{"compound": "ZnIrSr₆", "space_group": "C2/m, #12", "method": "r²SCAN+rVV10", "elastic modulus c44 [GPa]": 7.3, "elastic modulus c55 [GPa]": 12.0, "elastic modulus c66 [GPa]": 7.4, "elastic modulus c15 [GPa]": -5.6, "elastic modulus c25 [GPa]": 2.0, "elastic modulus c35 [GPa]": -3.7}
{"compound": "C₄H₁₄N₂O₆P₂Zn₂", "space_group": "P2₁/c, #14", "method": "r²SCAN+rVV10", "elastic modulus c44 [GPa]": 12.0, "elastic modulus c55 [GPa]": 21.4, "elastic modulus c66 [GPa]": 3.4, "elastic modulus c15 [GPa]": 7.8, "elastic modulus c25 [GPa]": 9.6, "elastic modulus c35 [GPa]": 2.0}
{"compound": "SnRh₄Mg₂Y", "space_group": "R-3m, #166", "method": "r²SCAN", "elastic modulus c11 [GPa]": 231, "elastic modulus c12 [GPa]": 97.4, "elastic modulus c13 [GPa]": 90.3, "elastic modulus c33 [GPa]": 234, "elastic modulus c44 [GPa]": 63.3, "elastic modulus c14 [GPa]": -1.8}
{"compound": "Ir₅Fe₃", "space_group": "Cmmm, #65", "method": "r²SCAN", "elastic modulus c44 [GPa]": 183, "elastic modulus c55 [GPa]": 186, "elastic modulus c66 [GPa]": 182}
{"compound": "V₄AgO₁₀", "space_group": "P1, #1", "method": "r²SCAN+U", "elastic modulus c11 [GPa]": 171, "elastic modulus c12 [GPa]": 106, "elastic modulus c13 [GPa]": 43.4, "elastic modulus c22 [GPa]": 248, "elastic modulus c23 [GPa]": 49.8, "elastic modulus c33 [GPa]": 69.0}
{"compound": "Mg3In2", "space_group": "R-3m", "method": "r²SCAN", "elastic modulus c11 [GPa]": 63.8, "elastic modulus c12 [GPa]": 33.6, "elastic modulus c13 [GPa]": 33.4, "elastic modulus c33 [GPa]": 78.3, "elastic modulus c44 [GPa]": 24.2, "elastic modulus c14 [GPa]": -0.2}
{"compound": "C₂₀H₂₂N₂O₁₀", "space_group": "P-1, #2", "method": "r²SCAN+rVV10", "elastic modulus c44 [GPa]": 8.7, "elastic modulus c55 [GPa]": 9.0, "elastic modulus c66 [GPa]": 19.7, "elastic modulus c14 [GPa]": -0.1, "elastic modulus c15 [GPa]": 1.6, "elastic modulus c16 [GPa]": -14.9}
{"compound": "InY₃O", "space_group": "P6₃/mmc, #194", "method": "r²SCAN", "elastic modulus c11 [GPa]": 144, "elastic modulus c12 [GPa]": 38.7, "elastic modulus c13 [GPa]": 35.1, "elastic modulus c33 [GPa]": 155, "elastic modulus c44 [GPa]": 37.5}